Within r2SCAN+rVV10, SnON [C2/m] is found to have an energy above hull of 148 meV/atom, a cohesive energy of 4.55 eV/atom, a density of 4.42 g/cm³ and a formation energy with spin-orbit coupling of -0.837 eV/atom.
Within r2SCAN+rVV10, CsLiSe [P4/nmm, no. 129] is found to have an energy above hull of 0.0 meV/atom, a cohesive energy of 3.11 eV/atom and a density of 4.28 g/cm³.
Within r2SCAN+rVV10, AgSnSbSe3 [P21/m, no. 11] is found to have an energy above hull of 73 meV/atom, a cohesive energy of 3.17 eV/atom, a density of 6.26 g/cm³ and a formation energy with spin-orbit coupling of -0.239 eV/atom.
C21H14N2O3 [P21, no. 4] was studied in r2SCAN+rVV10, where its energy above hull equals 241 meV/atom, its cohesive energy equals 5.41 eV/atom and its density equals 1.46 g/cm³.